Computed values

GGA-PBEsol gives Fe6CGe2 (P-62m) a conventional cell volume (Z = 1) of 96.61 Å³ and a volume per atom of 10.73 Å³.
DFT-LDA gives the Ru-Rh-Al compound Ru$_{2}$RhAl$_{3}$ (Pmmm) a conventional cell volume of 155.0 Å³ and a number of atoms in the cell of 12.
SevenNet-0 (machine-learned potential) predicts that NbV$_{2}$CN$_{2}$ (Amm2) has a conventional cell volume (12 atoms) of 116.3 Å³.
HSE06+D3 predicts that HfZr2S3Se3 (Cm) has a conventional cell volume of 442.0 Å³ and a number of atoms in the cell of 18.
GGA-PBEsol predicts that theta-alumina (C2/m) has a conventional cell volume (Z = 4) of 188.6 Å³.
MACE-MPA-0 (machine-learned potential) gives Sc3CoGa3Ge2 (P-62m) a conventional cell volume (Z = 1) of 152.7 Å³ and a volume per atom of 16.97 Å³.
r²SCAN gives Nb$_{2}$Se (niobium selenide) (C2/m) a conventional cell volume (72 atoms) of 1505 Å³.
r²SCAN gives the Hf-Pd-Ag-Au compound Hf$_{4}$Pd$_{2}$Ag$_{3}$Au$_{3}$ (I4mm) a conventional cell volume of 428.6 Å³, a number of formula units Z of 2 and a volume per atom of 17.86 Å³.